Zr₂Ti₂Ru in R-3m was studied in DFT-r2SCAN, where its mean density of states in a window of roughly ±0.2 eV centred on E_F equals 0.670 states/eV per atom.

CoPtAs in F-43m (on the lattice of CoNiAs) was studied in DFT-r2SCAN, where its mean density of states in a window of roughly ±0.2 eV centred on E_F equals 0.460 states/eV per atom, its average v_F equals 4.877 10⁵ m/s, its spin polarization near the Fermi level equals 55.16 %, its modulus of rigidity (Hill average) equals 40.09 GPa, its Young's modulus (Voigt–Reuss–Hill average) equals 116.0 GPa and its elastic stiffness coefficient c11 equals 388.0 GPa.

Ti₃Ru₂Al in P4/mmm was studied in DFT-PBEsol, where its mean density of states in a window of roughly ±0.2 eV centred on E_F equals 0.687 states/eV per atom, its modulus of rigidity (Hill average) equals 82.32 GPa, its Young's modulus (Voigt–Reuss–Hill average) equals 214.2 GPa, its elastic stiffness coefficient c11 equals 318.5 GPa, its elastic stiffness coefficient c12 equals 104.1 GPa and its elastic stiffness coefficient c13 equals 148.3 GPa.

Sc₅ZrIn₄ in P4/mmm was studied in DFT-PBEsol, where its mean density of states in a window of roughly ±0.2 eV centred on E_F equals 0.874 states/eV per atom.

CrGa2 in P6/mmm was studied in LDA (VWN), where its mean density of states in a window of roughly ±0.2 eV centred on E_F equals 0.696 states/eV per atom, its average v_F equals 3.261 10⁵ m/s, its spin polarization near the Fermi level equals 26.95 % and its maximum local spin moment equals 2.414 μ_B.

Within WC, Ru₃Pt₂NiAl₂ in P4/mmm (+1.8% shear strain between [001] and [110]) is found to have a mean density of states in a window of roughly ±0.2 eV centred on E_F of 0.953 states/eV per atom.

Within DFT-r2SCAN, FeAlGe in P4/nmm (+6.75% shear strain between [110] and [001]) is found to have a mean density of states in a window of roughly ±0.2 eV centred on E_F of 0.508 states/eV per atom, an energy relative to the unstrained structure of 14.57 meV/atom and a τ of 4.916 GPa.

Within DFT (LDA), Rh₂ZnAl in P4/mmm is found to have a mean density of states in a window of roughly ±0.2 eV centred on E_F of 0.269 states/eV per atom and an average v_F of 7.392 10⁵ m/s.

CaRu₂SiGe in I4mm (on the lattice of CaCo2SiGe) was studied in LAK, where its mean density of states in a window of roughly ±0.2 eV centred on E_F equals 0.621 states/eV per atom.

ordered Hf₂.₅Zr₀.₅Rh₂ in P4/mmm was studied in DFT-r2SCAN, where its mean density of states in a window of roughly ±0.2 eV centred on E_F equals 0.725 states/eV per atom.

Within TASK, LaNiBi₂ in P4/nmm (on the lattice of LaPdBi2) is found to have a mean density of states in a window of roughly ±0.2 eV centred on E_F of 0.645 states/eV per atom.

VTiSi in P4/nmm (on the lattice of ZrTiSi) was studied in mBEEF, where its mean density of states in a window of roughly ±0.2 eV centred on E_F equals 1.109 states/eV per atom.

Within TM, NbCu7 in Fm-3m is found to have a mean density of states in a window of roughly ±0.2 eV centred on E_F of 0.566 states/eV per atom, a spin polarization near the Fermi level of 35.27 % and a maximum local spin moment of 0.892 μ_B.

Within optB88-vdW, InAuNiSn in P3m1 (+1.5% biaxial strain in the (11-20) plane) is found to have a mean density of states in a window of roughly ±0.2 eV centred on E_F of 0.578 states/eV per atom, an average v_F of 6.833 10⁵ m/s and a direction-averaged in-plane stress σ_ip (positive for tension) of 1.490 GPa.

Within WC, a (110) surface slab of BaPdGa (about 10 Å thick (on the ordered crystal's own axes), with Sr for the outermost Ba) is found to have a mean density of states in a window of roughly ±0.2 eV centred on E_F of 0.605 states/eV per atom.

Within mBEEF, ScZrZn in P4/nmm (remark: doubtful: the cell isn't fully relaxed) is found to have a mean density of states in a window of roughly ±0.2 eV centred on E_F of 0.896 states/eV per atom.

The (010) face of Pt₆Ni₅Si in Cmmm (5.8 Å film) was studied in DFT-r2SCAN, where its mean density of states in a window of roughly ±0.2 eV centred on E_F equals 0.983 states/eV per atom, its spin polarization near the Fermi level equals -58.87 % and its maximum local spin moment equals 1.042 μ_B.

Rh₂CoAl₃ in P4/mmm was studied in DFT-PBEsol, where its mean density of states in a window of roughly ±0.2 eV centred on E_F equals 0.304 states/eV per atom, its spin polarization near the Fermi level equals 14.33 % and its maximum local spin moment equals 0.277 μ_B.

The (100) surface of CaAuZn3 in I4mm (6.1 Å film) was studied in DFT-PBEsol (remark: doubtful), where its mean density of states in a window of roughly ±0.2 eV centred on E_F equals 0.470 states/eV per atom.

Within DFT-r2SCAN, the (001) face of Hf₅NbRu₆ in Immm (6.8 Å film) is found to have a mean density of states in a window of roughly ±0.2 eV centred on E_F of 0.654 states/eV per atom.

Within DFT (LDA), Ag3Cu2NiBi2 in R3m (on the lattice of Ag3Cu2NiSn2) is found to have a mean density of states in a window of roughly ±0.2 eV centred on E_F of 0.242 states/eV per atom.

Within DFT (LDA), a (100) surface slab of Fe₂Co₃Ni₂ (about 8 Å thick (on the ordered crystal's own axes), with Ru for the outermost Fe) is found to have a mean density of states in a window of roughly ±0.2 eV centred on E_F of 1.212 states/eV per atom, a spin polarization near the Fermi level of -28.28 % and a maximum local spin moment of 2.577 μ_B.

Within WC, the (110) face of Ta₅VMo₄ in P4/mmm (4.5 Å film) (remark: doubtful) is found to have a mean density of states in a window of roughly ±0.2 eV centred on E_F of 1.302 states/eV per atom.

Within optB88-vdW, AlGe in Cm is found to have a mean density of states in a window of roughly ±0.2 eV centred on E_F of 0.213 states/eV per atom and an average v_F of 10.04 10⁵ m/s.